Calculated properties

We ran HSE06 on BeSeO4 in I-4 and found that its computed VBM–CBM gap is 6.6 eV. We ran HISS on SnSi4C2Ge3 in Imm2, orthorhombic and found that its computed VBM–CBM gap is 0.0 eV. We ran HSE06 on HfRuIrIn in F-43m and found that its computed VBM–CBM gap is 0.0 eV. When CmSI in R-3m, rhombohedral is calculated with r2SCAN+rVV10, the computed VBM–CBM gap is 2.5 eV. We ran r²SCAN on Ti3MnIr2 in P4/mmm and found that its computed VBM–CBM gap is 0.0 eV. When Cs2SnBrCl3 in I4mm, tetragonal is calculated with r2SCAN+rVV10, the computed VBM–CBM gap is 1.6 eV. When Pd3In7 in Im-3m, cubic (-1.2% uniaxial deformation along [001]) is calculated with TM, the computed VBM–CBM gap is 0.0 eV. When FeIr4Rh3 (010) in C2/m, monoclinic (thickness t = 4.0 Å) is calculated with r²SCAN (remark: doubtful), the computed VBM–CBM gap is 0.0 eV. We ran PBEsol on MgHg5S2Te4 in P3m1, trigonal (6 GPa) and found that its computed VBM–CBM gap is 0.0 eV. When Sr2GdCu2IrO8 in P4/mmm, tetragonal is calculated with HSE06, the computed VBM–CBM gap is 0.3 eV. When Li(XeF2)3(AsF6) in P2_1, monoclinic is calculated with HSE06, the computed VBM–CBM gap is 5.0 eV. We ran HSE06 on KZrTe2 in R3m and found that its computed VBM–CBM gap is 0.0 eV. We ran HSE06 on a random alloy of YV0.5Mn0.5O3 in Pnma and found that its computed VBM–CBM gap is 1.6 eV. We ran PBEsol on BeMgZn2S4 in P-42m and found that its computed VBM–CBM gap is 2.9 eV. When Ba4Pd4Li3CuZn4 in R3m, rhombohedral is calculated with HSE06, the computed VBM–CBM gap is 0.0 eV. When ScPd5As in P4/mmm, tetragonal is calculated with r²SCAN, the computed VBM–CBM gap is 0.0 eV.